We ran r2SCAN on Sc3V3Tl2C2 (P-4m2, no. 115) (remark: doubtful) and found that its conventional cell volume (10 atoms) is 164.1 Å³.
We ran r2SCAN on Pd3Cu2Au2 (C2/m, no. 12) and found that its conventional cell volume is 206.1 Å³, its number of atoms in the cell is 14 and its volume per atom is 14.72 Å³.
When chalcopyrite ZnSnP2 (I-42d, no. 122) is calculated with MACE-MPA-0+D3(BJ) (machine-learned potential), the conventional cell volume is 361.5 Å³ and the number of atoms in the cell is 16.
We ran r2SCAN on α-BaZrP2O8 and found that its conventional cell volume (Z = 2) is 360.7 Å³.
When Li2ZrS3 (C2/m, no. 12) is calculated with PBE, the conventional cell volume is 433.9 Å³ and the number of atoms in the cell is 24.
We ran MACE-MPA-0 (machine-learned potential) on WRu2Al (Fm-3m, no. 225) and found that its conventional cell volume (Z = 4) is 227.8 Å³ and its volume per atom is 14.24 Å³.
We ran MACE-MPA-0 (machine-learned potential) on LaSnAlTiO6 (F-43m, no. 216) and found that its conventional cell volume is 467.2 Å³ and its number of atoms in the cell is 40.
We ran r2SCAN+D4 on LuS2 (C2/m, no. 12) and found that its conventional cell volume (Z = 4) is 256.7 Å³.
When Ti4PtAg (P4/mmm) is calculated with r2SCAN+SOC, the conventional cell volume (6 atoms) is 99.45 Å³ and the volume per atom is 16.57 Å³.
When Li2WO3(TeO3) (P21/c, no. 14) is calculated with revPBE, the conventional cell volume is 534.0 Å³ and the number of formula units Z is 4.
We ran PBEsol on Ni8Cu (I4/mmm, no. 139) and found that its conventional cell volume is 188.5 Å³ and its number of atoms in the cell is 18.
We ran PBE+U on Na2ZnV3O8 (R-3m, no. 166) and found that its conventional cell volume (hexagonal axes, 42 atoms) is 499.8 Å³.
When K2Ni4Zn2O7 (P42/mnm, no. 136) is calculated with PBE+U, the conventional cell volume is 373.8 Å³ and the number of formula units Z is 2.
We ran PBEsol on V4NiZn (P4/mmm, no. 123) and found that its conventional cell volume (6 atoms) is 75.18 Å³.
We ran optB88-vdW on PbGaAlSe4 (P4/nbm, no. 125) and found that its conventional cell volume is 388.9 Å³ and its number of formula units Z is 2.
When ZrPt2Se6 (P-3m1, no. 164) is calculated with rev-vdW-DF2, the conventional cell volume is 206.5 Å³ and the number of atoms in the cell is 9.
When SrSi (P21/c, no. 14) is calculated with r2SCAN, the conventional cell volume (Z = 8) is 440.0 Å³ and the volume per atom is 27.50 Å³.
We ran BEEF-vdW on Fe2Pt (C2/m) and found that its conventional cell volume (Z = 4) is 163.1 Å³ and its volume per atom is 13.59 Å³.
We ran SCAN on RbBiO2 (R-3m, no. 166) and found that its conventional cell volume (hexagonal axes) is 222.3 Å³ and its number of formula units Z is 3.
When ZnS2C2Se6F6 (R-3, no. 148) is calculated with r2SCAN+D3(BJ), the conventional cell volume (hexagonal axes, 51 atoms) is 996.9 Å³.
When Sc3AlAsS3 (Immm, no. 71) is calculated with PET-OMAD-S (machine-learned potential), the conventional cell volume is 284.6 Å³, the number of formula units Z is 2 and the volume per atom is 17.79 Å³.
When MnNiGe (P4/nmm) is calculated with r2SCAN+rVV10, the conventional cell volume is 79.02 Å³ and the number of formula units Z is 2.
When SrAu2AgAl2 (P-3m1, no. 164) is calculated with OFR2, the conventional cell volume (6 atoms) is 124.3 Å³.
We ran vdW-DF2 on IrCu (Pm-3m, no. 221) and found that its conventional cell volume is 29.00 Å³ and its number of atoms in the cell is 2.
When orthorhombic perovskite SmFeO3 is calculated with rVV10, the conventional cell volume is 240.2 Å³ and the number of formula units Z is 4.
We ran r2SCAN+rVV10 on Ba3Co (Cmmm, no. 65) and found that its conventional cell volume is 363.2 Å³, its number of atoms in the cell is 8 and its volume per atom is 45.40 Å³.
We ran PBE on Ru3Cu (Pmm2, no. 25) and found that its conventional cell volume (4 atoms) is 53.85 Å³.
When CuZn3Zr4N8 (Cm, no. 8) is calculated with r2SCAN, the conventional cell volume (32 atoms) is 393.0 Å³.
We ran PBEsol on KB2AsO6 (R-3, no. 148) and found that its conventional cell volume (hexagonal axes, 30 atoms) is 345.6 Å³.
We ran r2SCAN on CaNi2Si (P63/mmc, no. 194) and found that its conventional cell volume (8 atoms) is 133.7 Å³.
When Ba2TiSnO6 (Fm-3m, no. 225) is calculated with optB86b-vdW, the conventional cell volume (Z = 4) is 539.1 Å³.
When PtTi2O6 (Pnma) is calculated with r2SCAN+U, the conventional cell volume is 416.5 Å³ and the number of formula units Z is 4.